First-principles data

At the r2SCAN with spin–orbit coupling level, tritin tetroxide [P2<sub>1</sub>/c, no. 14] shows a valence spin splitting of 0.00 meV, a valence spin splitting coefficient α of 0.00 eV Å, a conduction spin splitting of 0.00 meV and a conduction spin splitting coefficient α of 0.00 eV Å.